Simulation summary

We ran PET-OMAD-S (machine-learned potential) on BaScAgS2Se in Cmcm and found that its volume is 23.0 Å³ per atom.

When Mg2ScAg in F-43m is calculated with DFT-HSE06, the density of states within about 0.2 eV of the Fermi level is 0.510 states/eV per atom, the mean Fermi velocity is 5.140 10⁵ m/s, the shear modulus (Hill average) is 31.16 GPa, the Young's modulus (Hill average) is 79.11 GPa, the elastic constant C11 is 74.98 GPa and the elastic constant C12 is 48.26 GPa.

When a (100) slab of Na3H2I (about 9 Å thick (on the ordered crystal's own axes)) is calculated with DFT-PBEsol, the ionization potential is 4.78 eV.

When KLi2VO4 in I-42m is calculated with DFT-r2SCAN, the field gradient Vzz (O) is -1.83 ×10²¹ V/m², the field gradient's asymmetry (O) is 0.78, the quadrupole coupling size (O) is 1.14 MHz and the highest NQR line (O) is 0.311 MHz.